Crystal & Method & Remark & ion-relaxed inverse interfacial capacitance Ci⁻¹ [m²/F] & Additional equivalent oxide thickness (EOT) including ionic relaxation [Å] \\
\hline
Rh (100) (Fm-3m) covered by LaOBr (001) (P4/nmm) & r²SCAN+rVV10 & an idealized interface; this method failed its lab check & -1.0 & -0.3 \\